Computed values

Q: What does r²SCAN give for HfZr<sub>2</sub>Ni<sub>3</sub>PdAs<sub>4</sub> [Pm, monoclinic]?
A: The principal EFG component V<sub>zz</sub> at the Hf site is -16.1 ×10²¹ V/m², the Hf-site field-gradient asymmetry parameter is 0.82, the size of the Hf NMR quadrupolar coupling C<sub>Q</sub> is 1312 MHz and the maximum hafnium nuclear quadrupole resonance (NQR) frequency is 261 MHz.